Calculated properties

We ran r2SCAN on SrHfO3 (R-3) and found that its one-dimensional rms displacement of Sr atoms at 0 K is 0.040 angstrom, its one-dimensional rms displacement of Hf atoms at 0 K is 0.028 angstrom and its one-dimensional rms displacement of O atoms at 0 K is 0.056 angstrom. We ran r2SCAN on Bi2ScInO6 (#146) and found that its one-dimensional rms displacement of Bi atoms at 0 K is 0.033 angstrom, its one-dimensional rms displacement of Sc atoms at 0 K is 0.041 angstrom, its one-dimensional rms displacement of In atoms at 0 K is 0.033 angstrom and its one-dimensional rms displacement of O atoms at 0 K is 0.059 angstrom. When Rb2PtH4 (#136) is calculated with r2SCAN, the one-dimensional rms displacement of Rb atoms at 0 K is 0.057 angstrom, the one-dimensional rms displacement of Pt atoms at 0 K is 0.042 angstrom and the one-dimensional rms displacement of H atoms at 0 K is 0.152 angstrom. We ran r2SCAN on LuCuS2 (#62) and found that its one-dimensional rms displacement of Lu atoms at 0 K is 0.034 angstrom, its one-dimensional rms displacement of Cu atoms at 0 K is 0.055 angstrom and its one-dimensional rms displacement of S atoms at 0 K is 0.050 angstrom.